We ran a learned potential, quasi-harmonic to first order, on a structure that the potential relaxed and DFT didn't on holmium molybdenum silicide (Ho2MoSi2) [P4/mbm] and found that its average linear thermal expansion coefficient at room temperature (machine-learning potential) is 7.9 ×10⁻⁶ K⁻¹, its mean α_L (ML potential, 300–1000 K) is 8.4 ×10⁻⁶ K⁻¹, its MLIP-predicted mode-averaged Gruneisen parameter at room temperature is 1.45, its α_V K_T (300 K, ML potential) is 2.83 MPa/K, its linear thermal expansion coefficient along the a axis at room temperature from a machine-learning potential is 7.0 ×10⁻⁶ K⁻¹ and its MLIP-predicted axial thermal expansion coefficient α_b at room temperature is 7.0 ×10⁻⁶ K⁻¹.
When gallium aluminum antimonide (GaAlSb2) [P-4m2] is calculated with GGA-PBEsol, the bulk modulus is 53 GPa.
We ran HSE on cesium gold chloride (CsAuCl3) [P-42_1c] and found that its calculated direct gap E_g^dir is 2.53 eV.
When the Li-Pt compound LiPt5 [P6/mmm] is calculated with PET-OMAD-S (machine-learned potential), the lowest zone-center optical phonon frequency (negative if imaginary) is -76.85 cm⁻¹.